Compound & Space group & Method & Result \\
\hline
Bi3ScO6 & R-3 & r²SCAN shifted to the HSE06 gap & ordinary index no at 589 nm (E ⊥ c) 2.44; index of refraction along c at a wavelength of 589 nm 2.34 \\
NASICON-type magnesium titanium phosphate & - & r²SCAN shifted to the HSE06 gap & ordinary index no at 589 nm (E ⊥ c) 1.87; index of refraction along c at a wavelength of 589 nm 1.85 \\
Cs3TlV2Cl9 & C2/m & r²SCAN+U+rVV10 shifted to the HSE06 gap & index of refraction at 36° to the a-axis for a wavelength of 589 nm 1.57; real part of the refractive index for E ∥ b at 589 nm 1.92; index of refraction at 589 nm for light polarized 35° from the c-axis 1.92 \\
Ba2CoRuO6 & Cm & r²SCAN+U shifted to the HSE06 gap & real part of the refractive index for E ∥ b at 589 nm 2.77; index of refraction at 12° to the a-axis for a wavelength of 589 nm 2.96; index of refraction at 589 nm for light polarized 13° from the c-axis 3.21 \\
RbAlCl4 & Pnma & r²SCAN+rVV10 shifted to the HSE06 gap & refractive index at 589 nm for light polarized along a 1.63; real part of the refractive index for E ∥ b at 589 nm 1.62; index of refraction along c at a wavelength of 589 nm 1.62 \\
Pb3S2Cl2 & C2/m & r²SCAN+rVV10 shifted to the HSE06 gap & index of refraction at 12° to the a-axis for a wavelength of 589 nm 2.41; real part of the refractive index for E ∥ b at 589 nm 2.56; index of refraction at 589 nm for light polarized 30° from the c-axis 2.83 \\
TlIrH2Cl8 & P-1 & r²SCAN+rVV10 shifted to the HSE06 gap & real part of the refractive index for E ∥ b at 589 nm 2.01; index of refraction at 6° to the a-axis for a wavelength of 589 nm 2.11; refractive index approximately perpendicular to (001) at a wavelength of 589 nm 2.80 \\
Rb2Pb(SeO4)2 & R-3m & r²SCAN shifted to the HSE06 gap + SOC & ordinary index no at 589 nm (E ⊥ c) 1.83; index of refraction along c at a wavelength of 589 nm 1.84 \\
Na2Sc2PaS6 & C2/m & r²SCAN shifted to the HSE06 gap & index of refraction at 5° to the a-axis for a wavelength of 589 nm 2.04; real part of the refractive index for E ∥ b at 589 nm 2.10; refractive index approximately perpendicular to (001) at a wavelength of 589 nm 2.15 \\
strontium plutonate (SrPuO3) & Pnma & r²SCAN shifted to the HSE06 gap & refractive index at 589 nm for light polarized along a 2.23; real part of the refractive index for E ∥ b at 589 nm 2.17; index of refraction along c at a wavelength of 589 nm 2.19 \\
Li4FeSiO6 & C2 & r²SCAN+U shifted to the HSE06 gap & refractive index approximately perpendicular to (001) at a wavelength of 589 nm 2.00; index of refraction at 3° to the a-axis for a wavelength of 589 nm 2.20; real part of the refractive index for E ∥ b at 589 nm 2.20 \\
CeEu2TaO6 & P2_1/c & r²SCAN+U shifted to the HSE06 gap & refractive index at 589 nm for light polarized almost perpendicular to the bc plane 2.58; index of refraction at 589 nm for light polarized 10° from the c-axis 2.67; real part of the refractive index for E ∥ b at 589 nm 2.69 \\
C12H8Ag2N4 & C2/c & r²SCAN+rVV10 shifted to the HSE06 gap & index of refraction at 42° to the a-axis for a wavelength of 589 nm 1.91; index of refraction at 589 nm for light polarized 11° from the c-axis 2.12; real part of the refractive index for E ∥ b at 589 nm 2.42 \\
SrYAgS3 & Pnma & r²SCAN shifted to the HSE06 gap & refractive index at 589 nm for light polarized along a 2.52; real part of the refractive index for E ∥ b at 589 nm 2.55; index of refraction along c at a wavelength of 589 nm 2.55 \\
Li4MnO4 & P-1 & r²SCAN+U shifted to the HSE06 gap & index of refraction at 26° to the a-axis for a wavelength of 589 nm 1.99; refractive index at 589 nm in a direction 50° from the b axis 2.05; index of refraction at 589 nm for light polarized 8° from the c-axis 2.12 \\
AgPtInO4 & Imma & r²SCAN shifted to the HSE06 gap & refractive index at 589 nm for light polarized along a 2.56; real part of the refractive index for E ∥ b at 589 nm 2.49; index of refraction along c at a wavelength of 589 nm 2.52 \\